First-principles data

1. Ca2Rh4AuSb3 (P-4m2): r2SCAN energy above hull 76 meV/atom, cohesive energy 4.36 eV/atom, states at Fermi level 0.57 per eV per atom, unenhanced Sommerfeld coefficient 13.3 mJ/(mol K²), density 8.47 g/cm³, formation energy with spin-orbit coupling -0.663 eV/atom
2. Sr2Pd2Zn3 (C2/m, no. 12): r2SCAN energy above hull 3 meV/atom, cohesive energy 2.84 eV/atom, states at Fermi level 0.44 per eV per atom, unenhanced Sommerfeld coefficient 7.28 mJ/(mol K²), density 6.36 g/cm³
3. Ca3MgAg4 (P4/mmm, no. 123): r2SCAN energy above hull 44 meV/atom, cohesive energy 2.67 eV/atom, states at Fermi level 0.51 per eV per atom, unenhanced Sommerfeld coefficient 9.68 mJ/(mol K²), density 5.12 g/cm³
4. Ba2BiNiO6 (Fm-3m): r2SCAN+U energy above hull 67 meV/atom, states at Fermi level 0.18 per eV per atom, unenhanced Sommerfeld coefficient 4.3 mJ/(mol K²), density 7.65 g/cm³, formation energy with spin-orbit coupling -1.867 eV/atom
5. CsPd2Bi2 (C2/m, no. 12): r2SCAN+rVV10 energy above hull 18 meV/atom, cohesive energy 3.33 eV/atom, states at Fermi level 0.33 per eV per atom, unenhanced Sommerfeld coefficient 3.85 mJ/(mol K²), density 8.29 g/cm³, formation energy with spin-orbit coupling -0.348 eV/atom
6. YPd2Ag (Fm-3m, no. 225): r2SCAN energy above hull 88 meV/atom, cohesive energy 4.42 eV/atom, states at Fermi level 0.51 per eV per atom, unenhanced Sommerfeld coefficient 4.84 mJ/(mol K²), density 9.24 g/cm³
7. La3Rh2Ge4 (C2/m, no. 12): r2SCAN energy above hull 31 meV/atom, cohesive energy 5.19 eV/atom, states at Fermi level 0.45 per eV per atom, unenhanced Sommerfeld coefficient 9.54 mJ/(mol K²), density 7.55 g/cm³
8. CrAsSe4 (C2/m, no. 12): r2SCAN+rVV10 energy above hull 56 meV/atom, cohesive energy 3.29 eV/atom, states at Fermi level 0.48 per eV per atom, unenhanced Sommerfeld coefficient 6.84 mJ/(mol K²), density 5.60 g/cm³
9. Ag7Sb (Fm-3m, no. 225): r2SCAN energy above hull 51 meV/atom, cohesive energy 2.78 eV/atom, states at Fermi level 0.22 per eV per atom, unenhanced Sommerfeld coefficient 4.08 mJ/(mol K²), density 9.94 g/cm³, formation energy with spin-orbit coupling 0.052 eV/atom
10. LaPd9Au3 (C2/m): r2SCAN energy above hull 52 meV/atom, cohesive energy 4.21 eV/atom, states at Fermi level 0.83 per eV per atom, unenhanced Sommerfeld coefficient 25.5 mJ/(mol K²), density 12.44 g/cm³, formation energy with spin-orbit coupling -0.289 eV/atom
11. Zr2V2FeCo (Amm2): r2SCAN energy above hull 52 meV/atom, cohesive energy 5.13 eV/atom, states at Fermi level 0.87 per eV per atom, unenhanced Sommerfeld coefficient 12.36 mJ/(mol K²), density 7.11 g/cm³
12. ScFe2BC (Cmcm, no. 63): r2SCAN energy above hull 75 meV/atom, cohesive energy 5.78 eV/atom, states at Fermi level 0.34 per eV per atom, unenhanced Sommerfeld coefficient 4.00 mJ/(mol K²), density 5.55 g/cm³
13. LaFe5Ga7 (Imm2): r2SCAN energy above hull 53 meV/atom, cohesive energy 3.86 eV/atom, states at Fermi level 0.47 per eV per atom, unenhanced Sommerfeld coefficient 14.3 mJ/(mol K²), density 7.59 g/cm³
14. MgPt6Al (P4/mmm): r2SCAN energy above hull 8 meV/atom, cohesive energy 5.60 eV/atom, states at Fermi level 0.73 per eV per atom, unenhanced Sommerfeld coefficient 13.76 mJ/(mol K²), density 16.99 g/cm³, formation energy with spin-orbit coupling -0.645 eV/atom
15. Nb4Ru5Ir (P-1, no. 2): r2SCAN energy above hull 55 meV/atom, cohesive energy 6.73 eV/atom, states at Fermi level 0.58 per eV per atom, unenhanced Sommerfeld coefficient 13.7 mJ/(mol K²), density 11.5 g/cm³, formation energy with spin-orbit coupling -0.302 eV/atom
16. La3Ni6Zn5 (Immm, no. 71): r2SCAN energy above hull 36 meV/atom, cohesive energy 3.70 eV/atom, states at Fermi level 0.60 per eV per atom, unenhanced Sommerfeld coefficient 19.7 mJ/(mol K²), density 7.71 g/cm³